## HfZrV2N4 (R3m, #160)
DFT-r2SCAN results
unit cell volume (hexagonal axes): 247.5 Å³
number of formula units Z: 3

## Ag5PO4Se (P4/nmm, #129)
MACE-MPA-0 (machine-learned potential) results
conventional cell volume: 361.8 Å³
number of formula units Z: 2

## PdPbBr6 (R-3m, #166)
SevenNet-l3i5 (machine-learned potential) results
conventional cell volume (hexagonal axes): 859.3 Å³
number of atoms in the cell: 24

## Cs2SeI4 (I4/mmm)
r2SCAN+D3(BJ) results
volume of the unit cell: 709.1 Å³
number of atoms in the cell: 14